Simulation summary

Task: estimate the r2SCAN meta-GGA result for CMg$_{2}$Y$_{6}$ (C2/m, #12).
Answer: E$_{hull}$ 8 meV atom⁻¹, atomisation energy per atom 4.16 eV/atom, DOS at the Fermi level 0.43 per eV per atom, bare Sommerfeld coefficient 9.09 mJ/(mol K²) and density ρ 3.95 g/cm³

Q: What does r2SCAN meta-GGA give for Ge$_{3}$Ir$_{4}$La$_{2}$Sc (P-4m2, #115)?
A: The E$_{hull}$ is 18 meV atom⁻¹, the atomisation energy per atom is 6.13 eV/atom, the DOS at the Fermi level is 0.50 per eV per atom, the bare Sommerfeld coefficient is 11.8 mJ/(mol K²), the density ρ is 11.31 g/cm³ and the heat of formation with spin-orbit effects included is -0.918 eV/atom.

Task: estimate the r2SCAN meta-GGA result for GaNiRhTi (F-43m, #216).
Answer: E$_{hull}$ 53 meV atom⁻¹, atomisation energy per atom 5.10 eV/atom, DOS at the Fermi level 0.16 per eV per atom, bare Sommerfeld coefficient 1.52 mJ/(mol K²) and density ρ 8.65 g/cm³

Q: What does r2SCAN meta-GGA give for IrMgO$_{6}$Sr (P312, #149)?
A: The E$_{hull}$ is 167 meV atom⁻¹, the atomisation energy per atom is 4.70 eV/atom, the DOS at the Fermi level is 0.30 per eV per atom, the bare Sommerfeld coefficient is 6.48 mJ/(mol K²), the density ρ is 5.34 g/cm³ and the heat of formation with spin-orbit effects included is -1.636 eV/atom.

Q: What does r2SCAN meta-GGA give for La$_{3}$MgNi$_{2}$ (P4/mmm, #123)?
A: The E$_{hull}$ is 80 meV atom⁻¹, the atomisation energy per atom is 3.95 eV/atom, the DOS at the Fermi level is 0.93 per eV per atom, the bare Sommerfeld coefficient is 13.14 mJ/(mol K²) and the density ρ is 6.11 g/cm³.

Q: What does r2SCAN meta-GGA give for SrTiSn3 (P63/mmc)?
A: The E$_{hull}$ is 61 meV atom⁻¹, the atomisation energy per atom is 3.70 eV/atom, the DOS at the Fermi level is 0.50 per eV per atom, the bare Sommerfeld coefficient is 5.90 mJ/(mol K²), the density ρ is 6.15 g/cm³ and the heat of formation with spin-orbit effects included is -0.450 eV/atom.

Task: estimate the r2SCAN meta-GGA result for Cu$_{3}$NiY$_{4}$ (Pm, #6).
Answer: E$_{hull}$ 0.0 meV atom⁻¹, atomisation energy per atom 4.38 eV/atom, DOS at the Fermi level 0.58 per eV per atom, bare Sommerfeld coefficient 10.96 mJ/(mol K²) and density ρ 5.95 g/cm³

Task: estimate the r2SCAN meta-GGA result for B$_{6}$Fe$_{21}$Nb$_{2}$ (Fm-3m, #225).
Answer: E$_{hull}$ 54 meV atom⁻¹, atomisation energy per atom 5.27 eV/atom, DOS at the Fermi level 0.68 per eV per atom, bare Sommerfeld coefficient 46.4 mJ/(mol K²) and density ρ 7.67 g/cm³